## ordered Mg0.5Zn0.5SiP2 (space group I-4)
strained cells' levels (r2SCAN, without spin-orbit coupling) results
hole deformation potential Ξh: 1.8 eV

## Te8S (space group C2), temperature: 300, bands: hse06, carriers: holes, doping: 19
strained cells' levels (r2SCAN, without spin-orbit coupling) results
hole deformation potential Ξh: 3.0 eV

## KGaSb4 (space group Pnma), temperature: 600, bands: hse06, carriers: holes, doping: 19
strained cells' levels (r2SCAN, without spin-orbit coupling) results
hole deformation potential Ξh: 2.5 eV

## RaBa2SrCe3ThAs8 (space group C2/m), temperature: 600, bands: hse06, carriers: holes, doping: 19
strained cells' levels (r2SCAN, without spin-orbit coupling) results
hole deformation potential Ξh: 1.7 eV

## BaCuScS3 (space group Cmcm)
strained cells' levels (r2SCAN, without spin-orbit coupling) results
hole deformation potential Ξh: 2.0 eV

## Zn2PbSiAs4 (space group I-4), temperature: 900, bands: hse06, carriers: holes, doping: 19
strained cells' levels (r2SCAN, without spin-orbit coupling) results
hole deformation potential Ξh: 1.9 eV

## BaLaThAu3Bi4 (space group Cc), temperature: 300, bands: hse06, carriers: holes, doping: 19
strained cells' levels (r2SCAN, without spin-orbit coupling) results
hole deformation potential Ξh: 0.7 eV